Calculated properties

Ra4GaTe5 (space group No. 12) was studied in DFT-r2SCAN, where its V/N equals 46 Å3/atom.

CsTeSe (space group No. 8) was studied in r²SCAN+rVV10, where its V/N equals 41 Å3/atom.